Computed values

Ru2BaO5Cl2 in No. 5; r2SCAN; calculated E_gap 0.8 eV